formula; space group; theory; static index of refraction (electronic only); high-frequency dielectric constant; n(589 nm); static electronic birefringence; refractive-index anisotropy at 589 nm; photon energy at which the direct absorption coefficient reaches 1 μm⁻¹ [eV]
BiAsSe3; #160; r²SCAN shifted to the HSE06 gap+SOC; 5.02; 25.2; 5.90; 0.463; 0.431; 0.59